Computed values

Calculations on SrZn₃Sn₃ (R3̄m) with r2SCAN yield a conventional cell volume (hexagonal axes, Z = 6) of 1016 Å³.
Calculations on rock-salt LiCl with optB86b-vdW yield a conventional cell volume (Z = 4) of 132.3 Å³ and a volume per atom of 16.54 Å³.
With r2SCAN+U, we obtain for MnRuOCl₄ (C2/m) a conventional cell volume of 277.1 Å³ and a number of atoms in the cell of 14.
With BLYP, we obtain for orthorhombic Fe₇C₃ (Pnma) a conventional cell volume (Z = 4) of 381.2 Å³.
Calculations on scheelite-type KTcO4 (I41/a) with rSCAN yield a conventional cell volume of 398.0 Å³ and a number of atoms in the cell of 24.
With PET-OMat-S (machine-learned potential), we obtain for PbGe₃ (P4̄m2) a conventional cell volume (4 atoms) of 114.2 Å³.
Calculations on SrPtAu₁₁ (C2/m) with r2SCAN yield a conventional cell volume (Z = 2) of 499.5 Å³.
With PET-OMAD-S (machine-learned potential), we obtain for TiZrW2N4 (Amm2) a conventional cell volume of 165.6 Å³ and a number of atoms in the cell of 16.
Calculations on Hg₂Zn₃SeTe₄ (Cm) with PET-MAD-S 1.6 (machine-learned potential) yield a conventional cell volume of 600.7 Å³ and a number of formula units Z of 2.
Calculations on Y₈Co₅ (P2₁/c) with r2SCAN yield a conventional cell volume (Z = 4) of 1242 Å³.
Calculations on Hf₅Ag (P4/mmm) with TM yield a conventional cell volume (6 atoms) of 125.3 Å³.
With r2SCAN+rVV10, we obtain for ZrSnBr₆ (R3̄) a conventional cell volume (hexagonal axes, Z = 3) of 756.2 Å³.